Calculated properties

We ran r²SCAN on CuMgScSe3 [Cmcm] and found that its rms displacement along one axis at 0 K (Cu) is 0.052 Å, its rms displacement along one axis at 0 K (Mg) is 0.075 Å, its rms displacement along one axis at 0 K (Sc) is 0.051 Å and its rms displacement along one axis at 0 K (Se) is 0.044 Å.

When HfTiIr4Zn2 intermetallic [P4/mmm] (ordered P4/mmm structure with 100% unlike-atom pairs) is calculated with PET-OMat-S (machine-learned potential), the volume is 15 Å³/atom.

We ran r2SCAN + SOC on RbF [Pm-3m] and found that its valence split off energy is 0.092 eV, its valence spin splitting is 0.00 meV, its valence spin splitting coefficient α is 0.00 eV Å, its conduction spin splitting is 0.00 meV and its conduction spin splitting coefficient α is 0.00 eV Å.

We ran r²SCAN on Cr2Co5Ni4 intermetallic [C2/m] and found that its states at the Fermi level per eV per atom of its element (Cr 3d) is 1.02, its states at the Fermi level per eV per atom of its element (Co 3d) is 0.83 and its states at the Fermi level per eV per atom of its element (Ni 3d) is 0.63.

When Ti2W3 [R-3m] is calculated with r2SCAN+SOC, the density of states within about 0.2 eV of the Fermi level is 1.076 states/eV per atom.

When Sc3PdAu2In3 [P-62m] is calculated with r²SCAN, the states at the Fermi level per eV per atom of its element (Sc 3d) is 0.64, the states at the Fermi level per eV per atom of its element (Pd 4d) is 0.10, the states at the Fermi level per eV per atom of its element (Au 5d) is 0.054, the states at the Fermi level per eV per atom of its element (In 5s) is 0.023 and the states at the Fermi level per eV per atom of its element (In 5p) is 0.23.

When the cesium actinium tin sulfide CsAcSnS4 [P2_1/m] is calculated with r2SCAN+rVV10, the hole mass (along b) is 0.29 m_e, the hole mass (along a) is 4.0 m_e and the hole mass (normal to the ab plane) is 26 m_e.

We ran r2SCAN+rVV10 with HSE06 band edges on P6/mmm SrAg5(0001) on P63/mmc Na3As(0001) (remark: this method failed a lab check: a barrier's change between two metals on one substrate) and found that its electron barrier is 0.06 eV and its hole barrier is 0.66 eV.